Zr2IrAu3(100) [Amm2], sites: 2 / the study of adsorption in the RPA (on RPBE's orbitals and structures) / energy of CO on one atom less that at its best other site, in the RPA: 0.12 eV